Simulation summary

| Formula | Symmetry | Theory | Result |
|---|---|---|---|
| AlZnAu₂Li | P3m1, trigonal | LAK | volume of the unit cell (5 atoms) 89.12 Å³ |
| Pd₂LaB₂C | I4/mmm, tetragonal | DFT-PBE | volume of the unit cell (12 atoms) 162.8 Å³ |
| Ga₄Co | Im-3m, cubic | DFT (LDA) | volume of the unit cell 160.2 Å³; number of atoms in the cell 10; volume per atom 16.02 Å³ |
| ruthenium monoaluminide | P6₃/mmc, hexagonal | PET-OMAD-S (machine-learned potential) | volume of the unit cell 55.05 Å³; number of formula units Z 2; volume per atom 13.76 Å³ |
| Al₂HfSc₃C₂ | P3m1, trigonal | DFT-PBEsol | volume of the unit cell 135.4 Å³; number of atoms in the cell 8 |
| TaO2 | I41/a | DFT-r2SCAN | volume of the unit cell (48 atoms) 559.4 Å³ |
| ScKO₂ | I-42d, tetragonal | DFT-r2SCAN | volume of the unit cell (Z = 4) 282.7 Å³; volume per atom 17.67 Å³ |
| CuRh₂Mo | P2/m, monoclinic | DFT-r2SCAN | volume of the unit cell (80 atoms) 1087 Å³ |
| hexagonal zinc telluride | P6₃mc, hexagonal | DFT (LDA) | volume of the unit cell 109.4 Å³; number of atoms in the cell 4; volume per atom 27.34 Å³ |
| SnGeTe4 | P-42c | DFT (LDA) | volume of the unit cell (12 atoms) 390.6 Å³ |
| silver(I) iodate | Pca2₁, orthorhombic | B3LYP | volume of the unit cell (40 atoms) 710.8 Å³ |
| Be₂Pb₂SSe₃ | P3m1, trigonal | DFT-PBEsol | volume of the unit cell 193.1 Å³; number of formula units Z 1 |
| Pd₃BrCl₅ | Cm, monoclinic | r2SCAN+rVV10 | volume of the unit cell 425.2 Å³; number of atoms in the cell 18 |
| AgGaS2 | P3m1 | DFT-HSE06 | volume of the unit cell (4 atoms) 75.91 Å³ |
| SnTiSr₂O₆ | P4/mbm, tetragonal | MACE-MPA-0 (machine-learned potential) | volume of the unit cell 258.4 Å³; number of atoms in the cell 20 |
| CrAsO4 | I41md | r2SCAN+U | volume of the unit cell (Z = 4) 230.4 Å³ |
| AlNb | P2₁3, cubic | rSCAN | volume of the unit cell 137.9 Å³; number of formula units Z 4; volume per atom 17.24 Å³ |
| Ti₃Se₅ | C2/c, monoclinic | DFT-r2SCAN | volume of the unit cell (Z = 4) 668.9 Å³; volume per atom 20.90 Å³ |
| TlPdSe | C2/m | DFT-r2SCAN | volume of the unit cell 302.2 Å³; number of atoms in the cell 12 |
| GaW₂ | I4/mcm, tetragonal | DFT-r2SCAN | volume of the unit cell 182.8 Å³; number of formula units Z 4 |
| SnIn₂Cu₂Sb | R3m, rhombohedral | DFT-r2SCAN | volume of the unit cell (hexagonal axes) 391.4 Å³; number of formula units Z 3 |
| Sr₄As₂ClBr | P2/m, monoclinic | rev-vdW-DF2 | volume of the unit cell 256.4 Å³; number of formula units Z 1 |
| IrRuZrSi₂ | I-4m2, tetragonal | SevenNet-0 (machine-learned potential) | volume of the unit cell (10 atoms) 156.9 Å³; volume per atom 15.69 Å³ |
| Cr₃NiMg₂S₈ | R-3m, rhombohedral | DFT-r2SCAN | volume of the unit cell (hexagonal axes, Z = 3) 775.7 Å³ |